Computed values

GaHfSe (P4/nmm) by r2SCAN -> shear modulus 54.4 GPa, Young's modulus 141 GPa, Poisson ratio 0.30, density 9.60 g/cm³, hydrostatic bulk modulus 114 GPa, universal anisotropy index 3.0
V3Te2Se2 (C2/m) by r2SCAN -> shear modulus 43.1 GPa, Young's modulus 104 GPa, Poisson ratio 0.21, density 6.07 g/cm³, hydrostatic bulk modulus 58.3 GPa, universal anisotropy index 0.27
Nb$_{4}$MoRu (P4/mmm) by r2SCAN -> shear modulus 78.7 GPa, Young's modulus 211 GPa, Poisson ratio 0.34, density 9.36 g/cm³, hydrostatic bulk modulus 218 GPa, universal anisotropy index 0.15
Na$_{2}$MgPb (P6$_{3}$/mmc) by r2SCAN -> shear modulus 18.7 GPa, Young's modulus 44.2 GPa, Poisson ratio 0.18, density 4.05 g/cm³, hydrostatic bulk modulus 22.1 GPa, universal anisotropy index 0.53